First-principles data

Pt$_{3}$HgIn$_{2}$ in No. 123 by DFT-PBEsol => conventional cell volume 104.2 Å³, number of atoms in the cell 6